r2SCAN+DMFT at 600 K with a fixed double counting, paramagnetic run on Ba3Fe4Pd2As6 (I4/mmm), double counting: fixed, bands: r2scan, kelvin: 600 finished: DMFT-calculated electronic gap of the paramagnet = 0.0 eV
PBEsol+DMFT at 600 K with a fixed double counting, paramagnetic run on Nb4FeP (P4/mcc) finished: DMFT-calculated electronic gap of the paramagnet = 0.0 eV, m*/m_band (DMFT) = 1.26, DMFT Sommerfeld coefficient per mole of formula units = 21.8 mJ/(mol K²), largest single-axis instantaneous local moment from dynamical mean-field theory = 1.87 μ_B, maximum persistent local magnetic moment along one axis in the paramagnetic state (DMFT) = 0.48 μ_B
PBEsol+DMFT at 600 K with a fixed double counting, paramagnetic run on Ti2Mn3Sb (P-3m1), double counting: fixed, bands: pbesol, kelvin: 600 finished: DMFT-calculated electronic gap of the paramagnet = 0.0 eV, m*/m_band (DMFT) = 1.79, DMFT Sommerfeld coefficient per mole of formula units = 25.8 mJ/(mol K²), maximum persistent local magnetic moment along one axis in the paramagnetic state (DMFT) = 0.96 μ_B, largest single-axis instantaneous local moment from dynamical mean-field theory = 2.12 μ_B
PBEsol+DMFT at 600 K with a fixed double counting, paramagnetic run on CrFeP2 (Pmn2_1), double counting: fixed, bands: pbesol, kelvin: 600 finished: DMFT-calculated electronic gap of the paramagnet = 0.0 eV, m*/m_band (DMFT) = 2.11, DMFT Sommerfeld coefficient per mole of formula units = 28.8 mJ/(mol K²), maximum persistent local magnetic moment along one axis in the paramagnetic state (DMFT) = 1.10 μ_B, largest single-axis instantaneous local moment from dynamical mean-field theory = 2.18 μ_B